Computed values

| Formula | Space group | Theory | Result |
|---|---|---|---|
| gallium tantalum vanadium selenide (GaTa2V2Se8) | Imm2, no. 44 | r2SCAN meta-GGA | closest Ga–Se contact distance 2.42 Å; closest Ta–Se contact distance 2.44 Å; closest V–Se contact distance 2.54 Å |
| Sc-Ag-Zn compound ScAgZn6 | P-6m2, no. 187 | r2SCAN meta-GGA | nearest-neighbour Zn–Zn distance 2.68 Å; closest Sc–Zn contact distance 2.77 Å; closest Ag–Zn contact distance 2.80 Å |
| TbMgSn | I4/mmm | r2SCAN meta-GGA | closest Mg–Sn contact distance 3.08 Å; closest Tb–Sn contact distance 3.15 Å |
| C14H18MgO6 | P21/c, no. 14 | r2SCAN+rVV10 | closest H–C contact distance 1.08 Å; closest C–O contact distance 1.25 Å; nearest-neighbour C–C distance 1.43 Å; closest Mg–O contact distance 2.04 Å |